| crystal | space group | functional | heat of formation [eV/atom] | measured |
|---|---|---|---|---|
| PtTa<sub>2</sub>S<sub>6</sub> | Cc, #9 | r2SCAN+rVV10 | -0.97 | - |
| Mg2Ir2Al3 | C2/m | r²SCAN | -0.65 | - |
| AuScGe | P6<sub>3</sub>mc, #186 | r²SCAN | -0.79 | - |
| Zr<sub>2</sub>HfLi<sub>3</sub>Se<sub>6</sub> | P-31m, #162 | HSE | -1.49 | - |
| IrCr<sub>5</sub> | Cmmm, #65 | r²SCAN | -0.02 | - |
| Ga<sub>3</sub>InAg<sub>4</sub>Ca<sub>2</sub> | P-4m2, #115 | r²SCAN | -0.28 | - |
| AlCdSbSe | Pmn2<sub>1</sub>, #31 | r²SCAN | -0.54 | - |
| monoclinic titanium monoxide | - | r²SCAN | -2.75 | formation enthalpy -542.7 kJ/mol (monoclinic, 298 K) |
| Ru2Pt3Ag | P4/mmm | HSE | 0.06 | - |
| ordered FeTe<sub>0.75</sub>S<sub>0.25</sub> | P4mm, #99 | r2SCAN+rVV10 | -0.21 | - |
| IrSb<sub>2</sub> | Fm-3m, #225 | LDA | -0.06 | - |
| Li6HgSn | R-3m | r²SCAN | -0.36 | - |
| C<sub>18</sub>H<sub>18</sub>BNO | P-1, #2 | r2SCAN+rVV10 | -0.04 | - |
| CuSrAsF | P4/nmm, #129 | GGA-PBEsol | -1.78 | - |
| Li6MgSn2 | Pnnm | r²SCAN | -0.37 | - |
| perovskite sodium manganese trifluoride | - | r2SCAN+U | -2.97 | - |